Computed values

Y2Rh3GaSi4 (P-4m2) was studied in r2SCAN, where its ε1 at 633 nm equals -2.3 and its Im(ε) at 633 nm equals 12. C12H8O2 (P21/c) was studied in HSE06, where its calculated E_gap equals 1.55 eV. CuIrS2 (C2/m) was studied in HSE06, where its calculated E_gap equals 1.31 eV. C12H12Cl4Cu2N6 (C2/c) was studied in r2SCAN+rVV10, where its G equals 8.1 GPa, its Young's modulus equals 20.8 GPa, its Poisson's ratio σ equals 0.28, its crystallographic density Dx equals 2.06 g cm⁻³, its bulk modulus under hydrostatic loading equals 10.1 GPa and its Ranganathan–Ostoja-Starzewski anisotropy index equals 5.0. Within r2SCAN, the Ti6ON2(10-10) surface (P-31m) (outermost layer half a plane of Ti2O, subsurface Ti2N) is found to have an isotropic surface stress f (tensile positive) of 0.9 N/m. glassy SbTeSe (atomic ratio Sb:Te:Se = 31:34:35) was studied in r2SCAN+rVV10 (remark: a learned potential made the glass; this method failed its lab check; its conductivities tend to be low), where its Allen-Feldman thermal conductivity at 600 K equals 0.162 W/(m K). KMgCl2F (P4/mmm) was studied in r2SCAN, where its principal EFG component Vzz at the F site equals 6.57 ×10²¹ V/m² and its η of the EFG at F equals 0.00. Ba4IrBr4 (C2/m) was studied in r2SCAN+rVV10, where its C_abs/V of a small sphere in water (400–700 nm) equals 7.6 μm²/μm³ and its C_abs/V of a small sphere in water (700–1350 nm) equals 4.4 μm²/μm³.